First-principles data

Within r2SCAN, boron at the carbon position (site 2 of 5) in orthorhombic Si8C7Ge (Pmm2, No. 25) (1 in 14) is found to have a density of states within about 0.4 eV of the Fermi energy of 0.022 states/eV per atom.

Within LDA, Pd substituting for Pt in Ta4Pt (I4/m) (1 in 5) is found to have a density of states within about 0.4 eV of the Fermi energy of 0.791 states/eV per atom.

Na substituting for Al in Pt3Al (Pm-3m) (1 in 8) was studied in PBEsol, where its density of states within about 0.4 eV of the Fermi energy equals 0.631 states/eV per atom.

Platinum at the nickel position in cubic Ni4FeZr (F-43m, No. 216) (1 in 16) was studied in HSE06 (remark: doubtful: the run may have ended in a false, metastable or unconverged electronic or spin state), where its density of states within about 0.4 eV of the Fermi energy equals 0.488 states/eV per atom, its electron spin polarization in an energy window around E_F equals -33.19 %, its net spin magnetic moment per cell equals 17.52 μ_B and its maximum local spin moment equals 3.343 μ_B.

tetragonal Au2Pd10SeS (I4/mmm, No. 139) (+2% uniaxial strain along [001]) was studied in PBEsol, where its density of states within about 0.4 eV of the Fermi energy equals 0.639 states/eV per atom, its elastic strain energy equals 2.243 meV atom⁻¹ and its axial stress under uniaxial loading (tensile positive) equals 2.417 GPa.

Within HSE03, trigonal Pd12TiSc3 (P-3m1, No. 164) is found to have a density of states within about 0.4 eV of the Fermi energy of 0.452 states/eV per atom.

Lead at the aluminum position (8-fold site) in tetragonal Al3Rh2Ru (P4/mmm, No. 123) (1 in 12) was studied in HSEsol, where its density of states within about 0.4 eV of the Fermi energy equals 0.153 states/eV per atom.

Within r2SCAN, Cl substituting for O in LaCr4Cu3O12 (Im-3) (1 in 24) (remark: doubtful) is found to have a density of states within about 0.4 eV of the Fermi energy of 0.306 states/eV per atom, an electron spin polarization in an energy window around E_F of 78.68 %, a net spin magnetic moment per cell of 13 μ_B and a maximum local spin moment of 2.115 μ_B.

Within optPBE-vdW, tetragonal GaTiSc (P4/nmm, No. 129) is found to have a density of states within about 0.4 eV of the Fermi energy of 1.163 states/eV per atom, an electron spin polarization in an energy window around E_F of -1.85 % and a maximum local spin moment of 0.285 μ_B.

tetragonal InHf5 (P4/mmm, No. 123) was studied in PBEsol, where its density of states within about 0.4 eV of the Fermi energy equals 1.063 states/eV per atom.

Within r2SCAN, tetragonal Nb5Ba2O9 (P4/mmm, No. 123) (+2% biaxial strain in the (001) plane) is found to have a density of states within about 0.4 eV of the Fermi energy of 0.185 states/eV per atom, an elastic strain energy of 13.76 meV atom⁻¹ and a mean in-plane normal stress in the tension-positive convention of 7.894 GPa.

tetragonal GaZn2Sc (P4/mmm, No. 123) was studied in mTASK, where its density of states within about 0.4 eV of the Fermi energy equals 0.454 states/eV per atom.

monoclinic SrBaO8 (C2, No. 5) was studied in vdW-DF2, where its density of states within about 0.4 eV of the Fermi energy equals 1.178 states/eV per atom and its mixing enthalpy with respect to C2/c BaO4 and C2/c SrO4 equals 9.423 meV atom⁻¹.

Within rev-vdW-DF2, trigonal Pt3SnTe8 (P-3m1, No. 164) (+2% biaxial strain in the (0001) plane, other dimensions held) is found to have a density of states within about 0.4 eV of the Fermi energy of 0.425 states/eV per atom, an elastic strain energy of 10.68 meV atom⁻¹ and a mean in-plane normal stress in the tension-positive convention of 3.119 GPa.

Ta2Nb4CN5 (P-6m2) was studied in r2SCAN+rVV10+SOC, where its density of states within about 0.4 eV of the Fermi energy equals 0.279 states/eV per atom.

tetragonal InLa5Te4 (I4/m, No. 87) was studied in r2SCAN, where its density of states within about 0.4 eV of the Fermi energy equals 0.487 states/eV per atom.